[r2SCAN meta-GGA] Ni1 Pd1 Zn5 (space group P4/mmm) (remark: metallic, and in good metals electrons carry most of the heat): K/G = 4.78, compressional wave velocity = 4.32 km/s, vt = 1.75 km/s, mean sound speed = 1.98 km/s, characteristic Debye temperature Θ = 243 K, κph,min = 0.74 W/(m K)
[r2SCAN meta-GGA] NdRh2Si2 (space group I4/mmm) (remark: metallic, and in good metals electrons carry most of the heat): K/G = 1.64, compressional wave velocity = 5.87 km/s, vt = 3.40 km/s, mean sound speed = 3.78 km/s, characteristic Debye temperature Θ = 438 K, κph,min = 1.1 W/(m K)
[r2SCAN meta-GGA] Co3 Fe1 (space group P4/mmm) (remark: metallic, and in good metals electrons carry most of the heat): K/G = 1.86, compressional wave velocity = 6.37 km/s, vt = 3.56 km/s, mean sound speed = 3.97 km/s, characteristic Debye temperature Θ = 528 K, κph,min = 1.5 W/(m K)
[r2SCAN meta-GGA] C3 S6 Ta6 Ti1 (space group C2/m) (remark: metallic, and in good metals electrons carry most of the heat): K/G = 1.37, compressional wave velocity = 5.15 km/s, vt = 3.13 km/s, mean sound speed = 3.46 km/s, characteristic Debye temperature Θ = 412 K, κph,min = 1.0 W/(m K)
[r2SCAN meta-GGA] hexagonal La2O3 (space group P-3m1): K/G = 2.85, compressional wave velocity = 5.22 km/s, vt = 2.55 km/s, mean sound speed = 2.87 km/s, characteristic Debye temperature Θ = 336 K, κph,min = 0.89 W/(m K) [measured: Debye temperature = 433 K]
[r2SCAN meta-GGA] Al2 Sc1 Sn1 (space group I4/mmm) (remark: metallic, and in good metals electrons carry most of the heat): K/G = 1.35, compressional wave velocity = 5.98 km/s, vt = 3.65 km/s, mean sound speed = 4.03 km/s, characteristic Debye temperature Θ = 447 K, κph,min = 1.0 W/(m K)
[r²SCAN+rVV10] Ca3 Ni1 Sr1 (space group P-1) (remark: metallic, and in good metals electrons carry most of the heat): K/G = 2.16, compressional wave velocity = 3.57 km/s, vt = 1.91 km/s, mean sound speed = 2.13 km/s, characteristic Debye temperature Θ = 193 K, κph,min = 0.38 W/(m K)
[r2SCAN meta-GGA] Fe4Ni7Rh (space group P-1) (remark: metallic, and in good metals electrons carry most of the heat): K/G = 2.36, compressional wave velocity = 5.89 km/s, vt = 3.07 km/s, mean sound speed = 3.43 km/s, characteristic Debye temperature Θ = 455 K, κph,min = 1.3 W/(m K)
[r²SCAN+rVV10] Y4AgTe3 (space group Cmmm) (remark: metallic, and in good metals electrons carry most of the heat): K/G = 2.36, compressional wave velocity = 4.00 km/s, vt = 2.08 km/s, mean sound speed = 2.33 km/s, characteristic Debye temperature Θ = 227 K, κph,min = 0.49 W/(m K)
[r2SCAN meta-GGA] F1 O4 P1 Zr1 (space group C2/c): K/G = 1.43, compressional wave velocity = 5.62 km/s, vt = 3.38 km/s, mean sound speed = 3.74 km/s, characteristic Debye temperature Θ = 463 K, κph,min = 1.2 W/(m K)
[r²SCAN+U] MnTi2NbO8 (space group Cmmm): K/G = 2.22, compressional wave velocity = 8.36 km/s, vt = 4.43 km/s, mean sound speed = 4.95 km/s, characteristic Debye temperature Θ = 666 K, κph,min = 2.0 W/(m K)
[r2SCAN meta-GGA] As2 Ba1 Cu2 O8 (space group P-1): K/G = 1.90, compressional wave velocity = 4.34 km/s, vt = 2.41 km/s, mean sound speed = 2.69 km/s, characteristic Debye temperature Θ = 326 K, κph,min = 0.85 W/(m K)
[r2SCAN meta-GGA] Fe1 Ga3 Sc3 Sn2 (space group P-62m) (remark: metallic, and in good metals electrons carry most of the heat): K/G = 1.63, compressional wave velocity = 4.89 km/s, vt = 2.84 km/s, mean sound speed = 3.15 km/s, characteristic Debye temperature Θ = 350 K, κph,min = 0.82 W/(m K)
[r2SCAN meta-GGA] Cr2 Ir1 V8 (space group C2/m) (remark: metallic, and in good metals electrons carry most of the heat): K/G = 3.31, compressional wave velocity = 6.26 km/s, vt = 2.90 km/s, mean sound speed = 3.27 km/s, characteristic Debye temperature Θ = 415 K, κph,min = 1.2 W/(m K)
[r²SCAN+U] Ca1 F6 In1 Mo1 (space group P-31c): K/G = 3.13, compressional wave velocity = 3.38 km/s, vt = 1.60 km/s, mean sound speed = 1.80 km/s, characteristic Debye temperature Θ = 203 K, κph,min = 0.52 W/(m K)
[r2SCAN meta-GGA] Au1 Si3 Y2 (space group Fmmm) (remark: metallic, and in good metals electrons carry most of the heat): K/G = 1.65, compressional wave velocity = 5.55 km/s, vt = 3.21 km/s, mean sound speed = 3.57 km/s, characteristic Debye temperature Θ = 392 K, κph,min = 0.91 W/(m K)
[r2SCAN meta-GGA] Ga4 Ru5 V1 (space group P4/mmm) (remark: metallic, and in good metals electrons carry most of the heat): K/G = 2.14, compressional wave velocity = 6.11 km/s, vt = 3.28 km/s, mean sound speed = 3.66 km/s, characteristic Debye temperature Θ = 458 K, κph,min = 1.2 W/(m K)
[r²SCAN+rVV10] Nb2 S6 Ti1 (space group C2/m) (remark: metallic, and in good metals electrons carry most of the heat): K/G = 1.40, compressional wave velocity = 4.74 km/s, vt = 2.86 km/s, mean sound speed = 3.17 km/s, characteristic Debye temperature Θ = 351 K, κph,min = 0.81 W/(m K)
[r²SCAN+U+rVV10] F5 W1 (space group C2/c): K/G = 1.52, compressional wave velocity = 2.88 km/s, vt = 1.70 km/s, mean sound speed = 1.89 km/s, characteristic Debye temperature Θ = 238 K, κph,min = 0.63 W/(m K)
[r2SCAN meta-GGA] Al1 As1 Pd6 Sr2 (space group R-3m) (remark: metallic, and in good metals electrons carry most of the heat): K/G = 4.42, compressional wave velocity = 4.02 km/s, vt = 1.68 km/s, mean sound speed = 1.90 km/s, characteristic Debye temperature Θ = 204 K, κph,min = 0.54 W/(m K)
[r2SCAN meta-GGA] Cu1 Rh2 Te4 (space group Fd-3m) (remark: metallic, and in good metals electrons carry most of the heat): K/G = 3.22, compressional wave velocity = 3.87 km/s, vt = 1.81 km/s, mean sound speed = 2.04 km/s, characteristic Debye temperature Θ = 211 K, κph,min = 0.50 W/(m K)
[r2SCAN meta-GGA] Zr2MoCu (space group P4/mmm) (remark: metallic, and in good metals electrons carry most of the heat): K/G = 3.34, compressional wave velocity = 4.84 km/s, vt = 2.24 km/s, mean sound speed = 2.52 km/s, characteristic Debye temperature Θ = 286 K, κph,min = 0.75 W/(m K)
[r²SCAN+U] SrLa2Co3O9 (space group C2/c): K/G = 2.39, compressional wave velocity = 6.13 km/s, vt = 3.18 km/s, mean sound speed = 3.55 km/s, characteristic Debye temperature Θ = 466 K, κph,min = 1.3 W/(m K)
[r2SCAN meta-GGA] Y3RhPd2In3 (space group P-62m) (remark: metallic, and in good metals electrons carry most of the heat): K/G = 3.81, compressional wave velocity = 4.08 km/s, vt = 1.80 km/s, mean sound speed = 2.03 km/s, characteristic Debye temperature Θ = 217 K, κph,min = 0.55 W/(m K)